DFT results

K2Ni12As7 (P-6) was studied in DFT-r2SCAN, where its energy of formation equals -0.3 eV per atom.

Within DFT-r2SCAN, Ti5FeRh6 (Immm) is found to have an energy of formation of -0.8 eV per atom.

Within r2SCAN+rVV10, V2Se (P4/nmm) is found to have an energy of formation of -0.5 eV per atom.

Within optB88-vdW, Ba2CdF6 (Immm) (remark: doubtful: it includes the strain energy of another functional's geometry) is found to have an energy of formation of -3.5 eV per atom.